Task: estimate the DFT (r2SCAN) result for Co2Ta9S6 in P-62m.
Answer: DOS at EF with SOC 0.41 per eV per atom and cohesive energy Ec including the spin-orbit interaction 6.38 eV/atom

Task: estimate the DFT (r2SCAN) result for Cd2Hg2Zn4SeS7 in Pm, #6 (+4.5% shear strain between [010] and [001]).
Answer: hole effective mass (harmonic mean over directions) 0.371 mₑ, strain energy per atom 2.431 meV/atom and shear stress σs 0.743 GPa

Q: What does DFT (r2SCAN) give for NiAuF6 in P-1, #2?
A: The B0 is 39 GPa.

Task: estimate the DFT (r2SCAN) result for Zr2NiAl5 in Pbam, #55.
Answer: unscreened free-carrier plasma energy ħω_p 3.65 eV, smallest principal value of unscreened ħω_p 3.42 eV, position of the lowest plasmon resonance 16.73 eV, percentage of solar radiation absorbed by an opaque slab 46 %, light transmittance τv of a 10 nm layer 23 % and spectral width of the indefinite-permittivity range 0.00 eV

Task: estimate the r²SCAN + SOC result for Ni5PtZn2 in Cmmm.
Answer: μ₀M_spin 0.35 T

Q: What does DFT (r2SCAN) give for Na3Sc3ZrS8 in R-3m?
A: The energy above the ground-state hull is 0.0 meV/atom, the crystal binding energy relative to isolated atoms is 4.95 eV/atom and the crystal density is 2.85 g/cm3.

Q: What does DFT (r2SCAN) give for VFe2Pd8 in C2/m?
A: The Drude plasma energy ħΩ_p is 3.35 eV, the Fermi velocity vF (rms) is 3.19 ×10⁵ m/s, the product of resistivity and mean free path is 18.5 ×10⁻¹⁶ Ω m², the lowest free-carrier plasma energy is 3.09 eV, the maximum plasma energy ħω_p is 3.72 eV and the ρ0λ along the best axis is 16.7 ×10⁻¹⁶ Ω m².

Task: estimate the DFT (LDA) result for BaSrSn2Se6 in Amm2, #38.
Answer: DOS near EF (about ±0.2 eV) 0.281 states/eV per atom

Task: estimate the DFT (r2SCAN) result for YPdSi3 in I4mm, #107.
Answer: unscreened free-carrier plasma energy ħω_p 5.29 eV, smallest principal value of unscreened ħω_p 3.50 eV, position of the lowest plasmon resonance 16.73 eV, percentage of solar radiation absorbed by an opaque slab 39 %, light transmittance τv of a 10 nm layer 18 % and spectral width of the indefinite-permittivity range 0.00 eV

Q: What does DFT (r2SCAN) give for Mg4HfAu5 in P4/mmm, #123?
A: The electronic DOS at the Fermi energy is 0.34 per eV per atom.

Task: estimate the DFT (r2SCAN) result for Zr2Ni2In in P4/mbm, #127.
Answer: Drude plasma energy ħΩ_p 3.57 eV, Fermi velocity vF (rms) 3.83 ×10⁵ m/s, product of resistivity and mean free path 15.6 ×10⁻¹⁶ Ω m², lowest free-carrier plasma energy 2.43 eV, maximum plasma energy ħω_p 5.14 eV and ρ0λ along the best axis 8.08 ×10⁻¹⁶ Ω m²

Q: What does DFT (r2SCAN) give for K3LaTe2O9 in P63/mmc, #194?
A: The shear modulus μ is 28.7 GPa, the Young's modulus (Y) is 77.9 GPa, the Poisson's ratio ν is 0.36, the crystal density is 4.51 g/cm3, the bulk modulus −V(∂P/∂V) is 88.4 GPa and the universal anisotropy index A^U is 0.59.

Q: What does rVV10 give for Sc2Br4ICl in Cm, #8?
A: The volume is 31 Å³/atom.

Task: estimate the hybrid DFT (HSE06) result for Zn5In2Te4Se4 in C2.
Answer: calculated electronic band gap 1.4 eV

Task: estimate the DFT (r2SCAN) result for MoCu5 in Cmmm, #65.
Answer: crystal density 9.298 g/cm3, average nearest-neighbor distance 2.499 angstrom, unit-cell edge length a 4.244 angstrom, lattice constant b 8.205 angstrom, length of lattice vector c 4.243 angstrom and mean bond length between the Cu site and its 12 nearest neighbours 2.637 angstrom

Q: What does r²SCAN with HSE06 band edges give for Se(S) in Cu3NbSe2S2 in Cmm2, #35 (in the growth that favours it most)?
A: The charge-state 0 formation energy (EF at the VB maximum) is 0.03 eV.

Task: estimate the DFT (r2SCAN) result for Sc3AlSi2 in Immm, #71.
Answer: volume 19 Å³/atom

Task: estimate the HSE06 + SOC result for electrons in Ba(N3)Cl in P21/m.
Answer: highest power factor normalised by the relaxation time at 300 K 4.7 ×10¹⁰ W/(m K² s), highest power factor normalised by the relaxation time at 600 K 12 ×10¹⁰ W/(m K² s) and highest power factor normalised by the relaxation time at 900 K 19 ×10¹⁰ W/(m K² s)

Q: What does r²SCAN+rVV10 give for Ba3ThSe7 in Imm2 (at 300 K)?
A: The phonon frequency below which 50% of the heat is carried is 32 1/cm and the phonon frequency below which 90% of the heat is carried is 82 1/cm.

Task: estimate the DFT (r2SCAN) result for zinc silicon diarsenide in R3m, #160 (at 600 K).
Answer: phonon frequency below which 50% of the heat is carried 51 1/cm and phonon frequency below which 90% of the heat is carried 129 1/cm

Q: What does DFT-PBEsol give for the (010) surface plane of YWN3 in Ama2, #40 (21.7 Å film)?
A: The surface IP is 4.8 eV.

Q: What does r²SCAN+rVV10 give for the (0001) surface plane of Au2Sn3 in P63/mmc, #194 (6.6 Å film)?
A: The DOS near EF (about ±0.2 eV) is 0.513 states/eV per atom.

Q: What does DFT (r2SCAN) give for the (001) surface plane of Ti4NiPd in P4/mmm, #123 (half a layer of Pd termination above Ti)?
A: The specific surface energy is 1.9 J m⁻².

Q: What does hybrid DFT (HSE06) give for Sc4HfTaCo6 in I4/mmm?
A: The calculated electronic band gap is 0.0 eV.